r²SCAN predicts that Cs2MnInF6 [P42/mmc] has a unit cell volume of 739.6 Å³ and a number of formula units Z of 4.
r²SCAN gives NaLiUO₄ [Pnma, #62] a unit cell volume of 357.3 Å³ and a number of formula units Z of 4.
GGA-PBEsol predicts that MoInO4 [P21/c] has a unit cell volume (24 atoms) of 285.7 Å³.
r²SCAN gives Gd₅Ti₂TaO₁₄ [P1, #1] a unit cell volume (44 atoms) of 565.0 Å³.
r²SCAN gives Sc3Ru2Pd [P4/mmm] a unit cell volume (6 atoms) of 100.4 Å³ and a volume per atom of 16.74 Å³.
GFN1-xTB (tight binding) gives Ge₃Si [P6̄m2, #187] a unit cell volume of 189.7 Å³ and a number of formula units Z of 2.
r2SCAN+rVV10 gives WFe₄ [I4/m, #87] (remark: doubtful) a unit cell volume (Z = 2) of 110.8 Å³.
vdW-DF3-opt2 predicts that orthorhombic silver sulfate [Fddd, #70] has a unit cell volume of 769.4 Å³, a number of atoms in the cell of 56 and a volume per atom of 13.74 Å³.
r²SCAN gives CsBa₂Bi₂O₇ [I4/mmm, #139] a unit cell volume of 419.3 Å³, a number of formula units Z of 2 and a volume per atom of 17.47 Å³.
GGA-PBEsol predicts that SrSnSSe [Pmm2, #25] has a unit cell volume (Z = 1) of 109.3 Å³.
r²SCAN predicts that Sr₂IrRuFe₂Ge₄ [C222, #21] (remark: doubtful) has a unit cell volume (Z = 2) of 376.0 Å³.
HSE12 predicts that Y₂AuAg₃ [P4mm, #99] has a unit cell volume of 128.0 Å³ and a number of formula units Z of 1.
GGA-PBEsol predicts that MgZnO₂ [R3̄m, #166] has a unit cell volume (hexagonal axes, 12 atoms) of 114.5 Å³ and a volume per atom of 9.540 Å³.
r²SCAN predicts that KHg2-type SrAl₂ has a unit cell volume (Z = 4) of 301.1 Å³.
r2SCAN+rVV10 predicts that SbAsS3 [Pnma] has a unit cell volume of 473.2 Å³, a number of formula units Z of 4 and a volume per atom of 23.66 Å³.
r²SCAN predicts that Ni2SiO4 [Fd-3m] has a unit cell volume (56 atoms) of 520.2 Å³.
GGA-PBEsol predicts that Ca₃RuFe₂O₉ [P3̄m1, #164] has a unit cell volume of 162.0 Å³ and a number of formula units Z of 1.
SevenNet-0 (machine-learned potential) predicts that KDyO2 [R-3m] has a unit cell volume (hexagonal axes, Z = 3) of 197.6 Å³.
r2SCAN+rVV10 gives TlCuThSe₃ [Cmcm, #63] a unit cell volume (Z = 4) of 646.6 Å³ and a volume per atom of 26.94 Å³.
r²SCAN gives cubic antiperovskite Ca3GeO [Pm-3m] a unit cell volume (Z = 1) of 104.1 Å³.
SOGGA gives CaSnZnCdO₄ [Pm, #6] a unit cell volume (8 atoms) of 127.9 Å³.
HSE predicts that Ti₅Ir₃ [Im3̄m, #229] has a unit cell volume of 237.0 Å³ and a number of atoms in the cell of 16.
LDA gives defect chalcopyrite CdIn2Se4 [I-4] a unit cell volume (Z = 2) of 376.1 Å³.
GGA-PBEsol gives CuPt-ordered In₂SbAs a unit cell volume (hexagonal axes) of 376.4 Å³, a number of formula units Z of 3 and a volume per atom of 31.36 Å³.